DFT results

Al4O8Si (P-4m2); r2SCAN; net moment per formula unit 0.00 μB
Co2Ir3Pt (P3m1); PBEsol (remark: another spin order may be lower); total spin moment per formula unit 3.81 μB
β-BaHfO8P2; r2SCAN; total spin moment per formula unit 0.00 μB
MnPt2Sc (I4/mmm); r2SCAN+rVV10; magnetic moment 4.48 μB/formula unit
BrCs3Po (P3m1); r2SCAN+rVV10; net moment 0.00 μB per formula unit
Na2CaCu3O6 (C2/m); r2SCAN; net magnetic moment 1.00 μB per formula unit
SrIr2BeB (Fdd2); PBEsol; total magnetic moment per formula unit 0.00 μB
CoFeRh4 (P4/mmm); r2SCAN; total magnetic moment 0.00 μB/formula unit
KO2Zr (R-3m); r2SCAN; magnetic moment 0.00 μB per formula unit
Sr3CoIrO6 (R-3c); PBEsol; total magnetic moment 3.97 μB per formula unit
BiEuPt (P6_3mc); r2SCAN; total magnetic moment 0.00 μB/formula unit
Ba4Zn5Al (I4mm); r2SCAN; net moment per formula unit 0.98 μB